Q: What does DFT-r2SCAN give for the (331) surface plane of MnFe7 (Fm-3m, #225)?
A: The specific surface energy is 2.30 J/m^2.

Q: What does Boltzmann equation in r2SCAN give for NiInCr4Se8 (F-43m, #216) (remark: without scattering by spins)?
A: The max-to-min anisotropy ratio of the phonon thermal conductivity at 300 K from r²SCAN BTE calculations is 1.00, the lowest directional κL at 300 K (r2SCAN, phonon BTE) is 8.36 W/mK and the orientationally averaged κ_lat at 300 K from r2SCAN is 8.4 W/mK.

Task: estimate the PBEsol+SOC result for WC2 (R-3m, #166).
Answer: density of states within about 0.4 eV of the Fermi energy 0.291 states/eV per atom

Q: What does r2SCAN+U give for inverse spinel MgGa2O4 (Imma, #74)?
A: The ΔEf is -2.47 eV atom⁻¹.

Q: What does DFT-r2SCAN give for LaAgGe2S6 (C2/c, #15) (remark: elastically unstable)?
A: The elastic constant C11 is 70.4 GPa, the elastic constant C12 is 25.9 GPa, the elastic constant C13 is 29.6 GPa, the elastic constant C22 is 29.9 GPa, the elastic constant C23 is 23.1 GPa and the elastic constant C33 is 78.5 GPa.

Q: What does DFT-r2SCAN give for RhOF (Pmn21)?
A: The mass density is 6.86 g cm⁻³, the energy above the convex hull of competing phases is 14 meV per atom and the cohesive energy is 4.34 eV atom⁻¹.

Task: estimate the r2SCAN shifted to the HSE06 gap result for Ba2Tb2Cu2Ti2O11 (P4/mmm).
Answer: n∞ 2.23, optical dielectric constant 4.99, RI at 589 nm 2.35, birefringence in the long-wavelength limit 0.209, Δn at 589 nm 0.307 and Abbe number 12

Task: estimate the DFT-HSE06 result for MnPt2Co3 (C2/m, #12) (+0.75% uniaxial strain along [010]) (remark: doubtful: the cell isn't fully relaxed).
Answer: mean atomic volume 14.0 Å3/atom

Task: estimate the DFT-r2SCAN result for BaAlGeH (P3m1, #156) (at 600 K).
Answer: median phonon group velocity (heat-carrying modes) 2.3 km s⁻¹

Task: estimate the DFT-r2SCAN result for Pd5AuAs (P4/mmm, #123).
Answer: G 47.7 GPa, E 131 GPa, Poisson ratio (ν) 0.37, mass density 11.9 g cm⁻³, incompressibility K 165 GPa and AU 0.27

Q: What does r2SCAN+SOC give for ordered Hg0.5Cd0.5Se (P3m1, #156) (remark: The undoped crystal's own electrons and holes change the coefficient by 10 μV/K or more up to 10¹⁹ per cm³ at 300 K, up to 10¹⁹ at 600 K and up to 10²⁰ at 900 K, and the second set's often at heavier doping and lower temperature too. Those values, of which some even have their sign reversed, hang on the gap, and on giving electrons and holes the same relaxation time. r2SCAN usually makes a gap too narrow. HSE06 gives these bands a gap of 0.47 eV)?
A: The intrinsic σ/τ along the a axis at 300 K is 0.26 ×10¹⁸ per Ω m s, the intrinsic σ/τ along the a axis at 600 K is 0.98 ×10¹⁸ per Ω m s, the intrinsic σ/τ along the a axis at 900 K is 2.0 ×10¹⁸ per Ω m s, the intrinsic c-axis conductivity per unit relaxation time (σc/τ) at T = 300 K is 0.19 ×10¹⁸ per Ω m s, the intrinsic c-axis conductivity per unit relaxation time (σc/τ) at T = 600 K is 0.79 ×10¹⁸ per Ω m s and the intrinsic c-axis conductivity per unit relaxation time (σc/τ) at T = 900 K is 1.7 ×10¹⁸ per Ω m s.

Q: What does r2SCAN+rVV10 give for FrCeAgTe3 (P2_1/m, #11)?
A: The ΔEf is -1.11 eV atom⁻¹.